First-principles data

- Au2NiIn [I4/mmm, No. 139]: HSE06 hybrid DFT calculated band gap 0.00 eV
- Cs2AcNp3O12 [C2/m, No. 12]: r²SCAN+U electrons per atom (filled shells, Np 6d) 1.7, band centre from the valence band top (filled shells, Np 6d) -3.25 eV, electrons per atom (filled shells, Np 5f) 3.6, band centre from the valence band top (filled shells, Np 5f) -1.58 eV, electrons per atom (filled shells, O 2p) 4.5, band centre from the valence band top (filled shells, O 2p) -2.16 eV